DFT results

Crystal	Space group	Method	Result
Rb3AcNp2Te6	C2/m, #12	r2SCAN+rVV10	valence band effective density of states N_v at room temperature 1.4e+19 per cm³; splitting between the top valence band and the next same-spin band 0.09 eV; depth of the opposite-spin valence-band top below the VBM 0.91 eV
Tl2HgVCl6	I4/m, #87	r2SCAN+U+rVV10	valence band effective density of states N_v at room temperature 3.7e+20 per cm³; splitting between the top valence band and the next same-spin band 0.00 eV; depth of the opposite-spin valence-band top below the VBM 1.72 eV
Li2WF6	P42/mnm, #136	r2SCAN+U	valence band effective density of states N_v at room temperature 1.6e+20 per cm³; splitting between the top valence band and the next same-spin band 0.00 eV
MgCrTi(PO4)3	R3c, #161	r2SCAN+U	valence band effective density of states N_v at room temperature 4.4e+20 per cm³; splitting between the top valence band and the next same-spin band 0.00 eV; depth of the opposite-spin valence-band top below the VBM 0.72 eV
CrAsS	P213, #198	DFT-r2SCAN	valence band effective density of states N_v at room temperature 1.1e+20 per cm³; splitting between the top valence band and the next same-spin band 0.05 eV; depth of the opposite-spin valence-band top below the VBM 0.01 eV
MnGe2O6	P42/mnm, #136	r2SCAN+U	valence band effective density of states N_v at room temperature 2.3e+19 per cm³; splitting between the top valence band and the next same-spin band 0.45 eV; depth of the opposite-spin valence-band top below the VBM 0.11 eV
Fe2HfSnO6	P1, #1	r2SCAN+U	valence band effective density of states N_v at room temperature 1.3e+21 per cm³; splitting between the top valence band and the next same-spin band 1.13 eV; depth of the opposite-spin valence-band top below the VBM 0.03 eV
TaMoO5	C2/c, #15	r2SCAN+U	valence band effective density of states N_v at room temperature 7.8e+19 per cm³; splitting between the top valence band and the next same-spin band 0.50 eV; depth of the opposite-spin valence-band top below the VBM 0.60 eV
V6O11F	Pm, #6	r2SCAN+U	valence band effective density of states N_v at room temperature 2.2e+19 per cm³; splitting between the top valence band and the next same-spin band 0.23 eV; depth of the opposite-spin valence-band top below the VBM 1.33 eV
Cs3NaCr2Cl9	P-3m1	r2SCAN+U+rVV10	valence band effective density of states N_v at room temperature 6.9e+19 per cm³; splitting between the top valence band and the next same-spin band 1.53 eV; depth of the opposite-spin valence-band top below the VBM 1.92 eV
BaMnCl6	C2/c, #15	r2SCAN+U+rVV10	valence band effective density of states N_v at room temperature 7.5e+20 per cm³; splitting between the top valence band and the next same-spin band 0.00 eV; depth of the opposite-spin valence-band top below the VBM 0.01 eV
CrP3O9 (chromium(III) metaphosphate)	Cc, #9	r2SCAN+U	valence band effective density of states N_v at room temperature 2.2e+20 per cm³; splitting between the top valence band and the next same-spin band 0.05 eV; depth of the opposite-spin valence-band top below the VBM 0.97 eV
NaAgFeF6	P42nm, #102	r2SCAN+U	valence band effective density of states N_v at room temperature 1e+21 per cm³; splitting between the top valence band and the next same-spin band 0.00 eV; depth of the opposite-spin valence-band top below the VBM 0.50 eV
CrAmCmHfO6	F-43m, #216	r2SCAN+U	valence band effective density of states N_v at room temperature 5.4e+20 per cm³; splitting between the top valence band and the next same-spin band 0.00 eV; depth of the opposite-spin valence-band top below the VBM 1.98 eV
Tl3WF6	C2/m, #12	r2SCAN+U	valence band effective density of states N_v at room temperature 1.6e+20 per cm³; splitting between the top valence band and the next same-spin band 0.11 eV; depth of the opposite-spin valence-band top below the VBM 2.29 eV
CsBePuS3	P21/m, #11	r2SCAN+rVV10	valence band effective density of states N_v at room temperature 4.1e+20 per cm³; splitting between the top valence band and the next same-spin band 0.00 eV; depth of the opposite-spin valence-band top below the VBM 1.81 eV
C12H16N3O2	C2/c, #15	r2SCAN+rVV10	valence band effective density of states N_v at room temperature 8.7e+20 per cm³; splitting between the top valence band and the next same-spin band 0.00 eV; depth of the opposite-spin valence-band top below the VBM 1.37 eV
C4H10CoKN2O7	P2/c	r2SCAN+U+rVV10	valence band effective density of states N_v at room temperature 3.2e+20 per cm³; ΔE(VB1–VB2) 0.00 eV
RaCe2MnS5	I4/mcm, #140	DFT-r2SCAN	valence band effective density of states N_v at room temperature 7e+20 per cm³; splitting between the top valence band and the next same-spin band 0.00 eV; depth of the opposite-spin valence-band top below the VBM 0.85 eV
V4O9	C2/m, #12	r2SCAN+U	valence band effective density of states N_v at room temperature 2.8e+20 per cm³; splitting between the top valence band and the next same-spin band 0.00 eV; depth of the opposite-spin valence-band top below the VBM 1.85 eV
C16H20MnN2O18	P-1, #2	r2SCAN+U+rVV10	valence band effective density of states N_v at room temperature 8.3e+20 per cm³; splitting between the top valence band and the next same-spin band 0.33 eV; depth of the opposite-spin valence-band top below the VBM 1.61 eV
Tl2NpCl4F2	C2/m, #12	r2SCAN+rVV10	valence band effective density of states N_v at room temperature 1.1e+21 per cm³; splitting between the top valence band and the next same-spin band 0.00 eV; depth of the opposite-spin valence-band top below the VBM 0.96 eV
TlEuI3	Cmcm, #63	r2SCAN+rVV10	valence band effective density of states N_v at room temperature 2.9e+21 per cm³; splitting between the top valence band and the next same-spin band 0.00 eV; depth of the opposite-spin valence-band top below the VBM 2.51 eV
Mg3MnO2(BO3)2	C2/m, #12	r2SCAN+U	valence band effective density of states N_v at room temperature 2.5e+19 per cm³; splitting between the top valence band and the next same-spin band 0.45 eV; depth of the opposite-spin valence-band top below the VBM 0.12 eV
Ra2FePuO6	Fm-3m, #225	r2SCAN+U	valence band effective density of states N_v at room temperature 2.8e+20 per cm³; splitting between the top valence band and the next same-spin band 0.07 eV; depth of the opposite-spin valence-band top below the VBM 1.06 eV
CeY2NpO8	Pmmm, #47	DFT-r2SCAN	valence band effective density of states N_v at room temperature 4.2e+20 per cm³; splitting between the top valence band and the next same-spin band 0.90 eV; depth of the opposite-spin valence-band top below the VBM 0.68 eV
CsGeVF6	P1	r2SCAN+U	valence band effective density of states N_v at room temperature 1.6e+21 per cm³; splitting between the top valence band and the next same-spin band 0.13 eV; depth of the opposite-spin valence-band top below the VBM 1.83 eV
Hg2Co3O8	P-1, #2	r2SCAN+U	valence band effective density of states N_v at room temperature 1.4e+20 per cm³; splitting between the top valence band and the next same-spin band 0.24 eV; depth of the opposite-spin valence-band top below the VBM 0.08 eV
Li2IrCl6	Pnnm	DFT-r2SCAN	valence band effective density of states N_v at room temperature 2.3e+20 per cm³; splitting between the top valence band and the next same-spin band 0.00 eV; depth of the opposite-spin valence-band top below the VBM 0.13 eV
Ga2V2O7	C2/c, #15	r2SCAN+U	valence band effective density of states N_v at room temperature 1.1e+20 per cm³; splitting between the top valence band and the next same-spin band 0.00 eV; depth of the opposite-spin valence-band top below the VBM 2.38 eV
Cs2UBr4F2	C2/m, #12	r2SCAN+U	valence band effective density of states N_v at room temperature 1.4e+20 per cm³; splitting between the top valence band and the next same-spin band 0.19 eV; depth of the opposite-spin valence-band top below the VBM 1.08 eV
Rb3LaPu2O9	P3m1, #156	DFT-r2SCAN	valence band effective density of states N_v at room temperature 8.8e+20 per cm³; splitting between the top valence band and the next same-spin band 0.01 eV; depth of the opposite-spin valence-band top below the VBM 0.96 eV